Computed values

HSE06 hybrid DFT gives Cr1 O6 Pt1 Ti1 (#102) a calculated band gap of 1.3 eV. r2SCAN meta-GGA gives Co3 Fe1 Ti4 (#123) (remark: doubtful) a volume of 13 Å³ per atom.